| formula | symmetry | theory | remark | mixing energy relative to AgGaS2 and AgAlS2 in the I-42d structure [meV/atom] |
|---|---|---|---|---|
| Ag2AlGaS4 | I-4 | WC | doubtful: it includes the strain energy of another functional's geometry | 1.459 |